Calculated properties

compound & space group & functional & result \\
\hline
BiLa₄Mg₄Sb₃O₂ & Amm2 & MACE-MPA-0 (machine-learned potential) & cell volume V (28 atoms) 675.2 Å³ \\
Pd₄Mo & R3̄m & MACE-MPA-0 (machine-learned potential) & cell volume (hexagonal axes, Z = 3) 230.4 Å³ \\